Q: What does HSE06 + SOC give for electrons in Ag3(SO4)F (P-43m)?
A: The S (600 K, doping 1e+18 cm⁻³) is -479 μV/K, the S (600 K, doping 1e+19 cm⁻³) is -284 μV/K and the S (600 K, doping 1e+20 cm⁻³) is -113 μV/K.

Task: estimate the r2SCAN result for Sc6Ge2AsTe3 (C2/m).
Answer: shear modulus μ 49.3 GPa, Young's modulus of elasticity 121 GPa, Poisson coefficient 0.23, crystal density 5.20 g cm⁻³, bulk modulus under hydrostatic loading 74.9 GPa and universal anisotropy index A^U 0.38

Q: What does r2SCAN give for InRu4Sb12 (Im-3)?
A: The plasma energy is 2.01 eV, the Fermi-surface rms average of v_F is 1.96 ×10⁵ m/s and the resistivity–mean free path product (ρλ) is 27.4 ×10⁻¹⁶ Ω m².

Q: What does r2SCAN give for Ni25Si9 (P-3)?
A: The shear modulus μ is 71 GPa and the Young's modulus of elasticity is 192 GPa.

Task: estimate the r2SCAN result for Nb8Fe7IrSb8 (R3m) (remark: the magnetic order is undecided).
Answer: net magnetic moment μ 0.00 μB per atom

Q: What does r2SCAN give for ZrCo2SiB (I4mm)?
A: The bulk resistivity times mean free path along the axis where the product is largest is 15.4 ×10⁻¹⁶ Ω m².

Task: estimate the SevenNet-l3i5 (machine-learned potential) result for CuZrY4 (P4/mmm).
Answer: lowest ω_opt(Γ) (< 0 if imaginary) 45.39 cm-1

Q: What does r2SCAN give for double perovskite NbScBa2O6?
A: The Froehlich coupling parameter of the electron polaron is 2.43, the stabilisation energy of the electron polaron is 189 meV, the polaron mass for electrons is 1.3 m_e, the Fröhlich α (holes) is 3.64, the E_bind of the hole polaron is 290 meV and the effective mass of the hole polaron is 4.8 m_e.

Task: estimate the SCAN+rVV10 result for AgAuZr2 (I4/mmm).
Answer: density of electronic states g(E) within roughly 0.2 eV on either side of the Fermi level 0.946 states/eV per atom and mean Fermi speed 5.251 10⁵ m/s

Task: estimate the r²SCAN+rVV10 result for CrPS4 (P-1) (calculated at 300 K).
Answer: median speed of the phonons responsible for heat conduction along the hardest heat-flow direction 1.1 km s⁻¹ and median heat-carrier lifetime in the least thermally conductive direction 16 ps

Task: estimate the r²SCAN+U shifted to the HSE06 gap result for PbCoS2O8 (C2/m).
Answer: refractive index for 589 nm light polarised parallel to the a-axis 1.75, n_b(589 nm) 1.76 and refractive index at 589 nm normal to the ab plane 1.80

Task: estimate the AMSET without the carriers' screening of phonons (r²SCAN's bands fitted to HSE06's, with spin-orbit coupling) result for GaMg2AgS4 (Pmn2_1) (temperature: 600, bands: hse06, carriers: holes, doping: 19).
Answer: p-type Seebeck coefficient S (10¹⁹ cm⁻³, 600 K, AMSET) 589 μV/K, maximum p-type power factor at 600 K from AMSET 3.1 μW/(cm K²), maximum p-type power factor along the best axis at 600 K from AMSET 4.0 μW/(cm K²), p-type power factor anisotropy at 600 K (AMSET, best-axis peak over worst-axis value at the same doping) 2.4 and maximum p-type thermoelectric figure of merit at 600 K (assumed κ_L) 0.17

Task: estimate the r2SCAN result for AlFeMn (P4/nmm).
Answer: volume scaling exponent of the magnetic moment 0.75 and bulk modulus under hydrostatic loading 103 GPa

Q: What does r2SCAN give for Ru2LaSbN (Cmcm) (remark: metallic, and in good metals electrons carry most of the heat)?
A: The Pugh's ratio B/G is 2.61, the longitudinal wave velocity is 5.06 km s⁻¹, the S-wave velocity V_S is 2.55 km s⁻¹, the Debye velocity is 2.86 km s⁻¹, the characteristic Debye temperature Θ is 324 K and the lower limit of lattice thermal conductivity is 0.82 W/(m K).

Q: What does r²SCAN+U ΔSCF, scaled to measurement give for NaLaC2N4 (I422)?
A: The estimated energy of the first Ce³⁺ 4f–5d absorption band is 3.15 eV.

Q: What does LDA give for ordered Sn0.75Ge0.25Se (Cmc2_1)?
A: The m_e* is 0.23 m_e.